First-principles data

Q: What does DFT (LDA) give for LiHfPd2 (Fm-3m)?
A: The unit cell volume (16 atoms) is 243.0 Å³.

Q: What does DFT (PBEsol) give for Mg₃ZnN (No. 221)?
A: The unit cell volume (5 atoms) is 76.81 Å³.

Q: What does DFT (r2SCAN) give for KLaNb4O12 (Pmc21)?
A: The unit cell volume (Z = 2) is 478.1 Å³.

Task: estimate the Stillinger-Weber (force field) result for Cd₃Zn₃S₅Se (No. 156).
Answer: unit cell volume (Z = 1) 273.0 Å³